compound  symmetry  case  method  remark  result
BaSr<sub>2</sub>Zn<sub>3</sub>  P4/mmm  -  DFT-r2SCAN  -  mean Bader charge (Ba) 1.02 e; mean Bader charge (Sr) 1.23 e; mean Bader charge (Zn) -1.16 e
SrAu3Si2  C2/m  -  DFT-r2SCAN  -  interband ε2 (3 eV) 9.4; interband ε2 (5 eV) 7.1
cubic Sr<sub>3</sub>SnO(110) on an orthorhombic Sr<sub>2</sub>GeSe<sub>4</sub>(010) substrate  -  -  r2SCAN+rVV10  -  shortest distance across 2.51 Å; interface dipole -1.62 eV
C<sub>3</sub>TiVW  P3m1  biaxially strained by +1% in the (10-10) plane  DFT-HSE06  -  lowest optical phonon at the zone centre (negative if imaginary) 98.00 cm⁻¹
Cu<sub>3</sub>Mo<sub>3</sub>Pt<sub>2</sub>  R32  -  MACE-MPA-0 (machine-learned potential)  -  elastic constant C44 68.26 GPa; Poisson's ratio (Hill average) 0.368; longitudinal speed of sound in a polycrystal 5.181 km/s; transverse speed of sound in a polycrystal 2.364 km/s; elastic Debye temperature 324.7 K
AuCdCsSe<sub>2</sub>  Cmme  biaxially strained by -1.5% in the (001) plane  DFT-PBEsol  -  static dielectric constant 11
RbPbNpCl6  P-31c  -  r2SCAN+U  -  field gradient Vzz (Cl) -4.29 ×10²¹ V/m²; field gradient's asymmetry (Cl) 0.71; quadrupole coupling size (Cl) 8.48 MHz; highest NQR line (Cl) 4.59 MHz
BaGa<sub>2</sub>Si<sub>2</sub>Sr  P-3m1  -  DFT-r2SCAN  -  permittivity at 633 nm (ε1) 11; permittivity at 633 nm (ε2) 8.7
CaYCuSi  F-43m  -  DFT-HSE06  without LO-TO splitting  highest zone-center phonon frequency 247 cm⁻¹
CdK<sub>2</sub>MgP<sub>2</sub>  P-4m2  -  DFT-PBEsol  -  mean electron effective mass 0.15 electron masses
Cu2MgSiTe4  I-4  -  DFT-r2SCAN  -  formation energy -0.3 eV per atom
Er<sub>2</sub>S<sub>4</sub>Sr (100)  Pnma  Sr termination above S, from the bulk band edges  DFT-HSE06  4f levels left out  surface ionization energy 5.2 eV
Ag<sub>7</sub>CrF<sub>12</sub>  R-3  -  DFT-HSE06  -  sizes of the largest moments within atomic spheres (Cr) 2.40 μB; sizes of the largest moments within atomic spheres (Ag) 0.21 μB; sizes of the largest moments within atomic spheres (F) 0.11 μB
CuInNi<sub>4</sub>  F-43m  -  PBEsol+DMFT  not the ground state  largest lasting moment of a d shell in the paramagnet 0.152 μB; largest instantaneous moment of a d shell 1.001 μB
CsKLi<sub>12</sub>Na<sub>2</sub>O<sub>16</sub>Si<sub>4</sub>  I4/m  free holes  HSE06 + spin-orbit coupling  -  highest power factor over relaxation time (300 K) 7.5 ×10¹⁰ W/(m K² s); highest power factor over relaxation time (600 K) 9.8 ×10¹⁰ W/(m K² s); highest power factor over relaxation time (900 K) 10 ×10¹⁰ W/(m K² s)
AgGa<sub>5</sub>Te<sub>8</sub>  C2  free holes  r2SCAN + spin-orbit coupling  The undoped crystal's own electrons and holes change the coefficient by 10 μV/K or more up to 10¹⁸ per cm³ at 300 K, up to 10¹⁹ at 600 K and up to 10²⁰ at 900 K, and the second set's often at heavier doping and lower temperature too. Those values, of which some even have their sign reversed, hang on the gap, and on giving electrons and holes the same relaxation time. r2SCAN usually makes a gap too narrow. HSE06 gives these bands a gap of 0.56 eV  highest power factor over relaxation time (with a coefficient of at least 100 microvolt per K, 300 K) 6.2 ×10¹⁰ W/(m K² s)